Simulation summary

Experiment gives In2Te3 (cubic, F-43m) a formation enthalpy of -191 kJ/mol.
Task: estimate the BEEF-vdW result for In2Te3 (Imm2).
Answer: ΔEf -0.31 eV per atom